r²SCAN gives ScZr3O (Pm-3m) (remark: metallic, and in good metals electrons carry most of the heat) an electronic thermal conductivity by Wiedemann Franz at 300 K of 15 W/(m K), a bulk over shear modulus of 1.95, a longitudinal sound speed of 5.85 km/s, a transverse sound speed of 3.23 km/s, a mean sound speed of 3.60 km/s, a Debye temperature of 403 K and a minimum lattice thermal conductivity of 0.97 W/(m K).
DD-RSH-CAM predicts that an interstitial H atom (H(i)) in silver tetrathioarsenate (Pmn21) has a transition level above valence band (+1/-1) of 1.45 eV and a transition level below conduction band (+1/-1) of 0.52 eV.
r²SCAN+rVV10 shifted to the HSE06 gap gives S5I2O18 (C2/c) a refractive index at long wavelengths of 1.80, an electronic permittivity of 3.26, a refractive index at 589 nm of 1.84, a birefringence at long wavelengths of 0.186, a birefringence at 589 nm of 0.210 and a Abbe number of 30.
r²SCAN+rVV10 predicts that the As16S17 (20-1) surface (P2) has a surface energy of 0.17 J/m².